First-principles data

BaMgGa3 in F222 by LDA => cell volume V (Z = 4) 446.7 Å³
monoclinic Fe2Ni2PdAs4 in No. 8 by r2SCAN+rVV10 => cell volume V 2184 Å³, number of formula units Z 16
BaCuGe in Pnma by r2SCAN => cell volume V 324.5 Å³, number of formula units Z 4
tetragonal Sc5Ir4Si10 in No. 127 by r2SCAN => cell volume V 622.1 Å³, number of formula units Z 2
Li2AgBi in Fm-3m by PBE => cell volume V (Z = 4) 306.2 Å³
Ge in R-3m by HSEsol (remark: doubtful) => cell volume V (hexagonal axes, 3 atoms) 55.60 Å³
monoclinic CsHgSO4 in No. 12 by r2SCAN+rVV10 => cell volume V 490.0 Å³, number of atoms in the cell 28
trigonal ScInGaAl3P6 in No. 143 by HSE06 => cell volume V 266.9 Å³, number of atoms in the cell 12, volume per atom 22.24 Å³
Y2RuP in Amm2 by PET-OMAD-S (machine-learned potential) => cell volume V (Z = 2) 161.6 Å³, volume per atom 20.20 Å³
rhombohedral In2B5Sb7 in No. 160 by MACE-MPA-0 (machine-learned potential) => cell volume V (hexagonal axes, Z = 3) 944.9 Å³
Ag4CdSn in Amm2 by PBEsol => cell volume V 218.6 Å³, number of atoms in the cell 12, volume per atom 18.22 Å³
hexagonal CaPt3Al2 in No. 191 by rMS-RPBEl => cell volume V 106.1 Å³, number of formula units Z 1, volume per atom 17.68 Å³
tetragonal Ti5FeIr4 in No. 123 by r2SCAN => cell volume V (Z = 1) 145.4 Å³
orthorhombic Hf3SiC in No. 63 by r2SCAN => cell volume V 328.0 Å³, number of formula units Z 4, volume per atom 16.40 Å³
rhombohedral ScIn3O6 in No. 148 by SevenNet-l3i5+D3(BJ) (machine-learned potential) => cell volume V (hexagonal axes) 762.3 Å³, number of formula units Z 6, volume per atom 12.71 Å³
cubic La2TiGaS6 in No. 225 by PBEsol => cell volume V 815.5 Å³, number of atoms in the cell 40
monoclinic FeO in No. 12 by r2SCANh => cell volume V (Z = 4) 91.52 Å³
monoclinic Ag4Ga3Cr(SO4)8 in No. 12 by r2SCANh => cell volume V (96 atoms) 1184 Å³
orthorhombic KN5 in No. 62 by r2SCAN => cell volume V (Z = 4) 368.2 Å³, volume per atom 15.34 Å³
cubic SrZrO3 in Pm-3m by PBE => cell volume V (5 atoms) 72.25 Å³, volume per atom 14.45 Å³
tetragonal Na2NiSnTe4 in No. 82 by HISS+SOC => cell volume V 493.5 Å³, number of formula units Z 2
tetragonal AgSbSe2 in No. 123 by PBE => cell volume V (Z = 1) 96.08 Å³
Ba4S3Cl2 in R-3m by r2SCAN => cell volume V (hexagonal axes) 895.3 Å³, number of formula units Z 3
SrO2 in Cmcm by OFR2 => cell volume V (12 atoms) 204.8 Å³, volume per atom 17.07 Å³
LiInS2 in Pna21 by LDA => cell volume V 345.1 Å³, number of atoms in the cell 16, volume per atom 21.57 Å³
cubic double perovskite Ba2YIrO6 by r2SCAN => cell volume V 583.6 Å³, number of formula units Z 4
AgMnSbO4F2 in P21/c by r2SCAN+U+rVV10 => cell volume V 411.1 Å³, number of atoms in the cell 36
Fe6IrGe in P4/mmm by r2SCAN => cell volume V 100.6 Å³, number of atoms in the cell 8
rhombohedral AgCu6 in No. 148 by PBEsol => cell volume V (hexagonal axes) 254.8 Å³, number of formula units Z 3
hexagonal Y3FeGa5 in No. 189 by HSE06 (remark: doubtful) => cell volume V (Z = 1) 179.2 Å³
monoclinic Cu3Al2O6 in No. 12 by r2SCAN+U => cell volume V 211.6 Å³, number of formula units Z 2
Mg3Sc3Rh2 in P-62m by MS-PBEl => cell volume V 161.5 Å³, number of formula units Z 1, volume per atom 20.18 Å³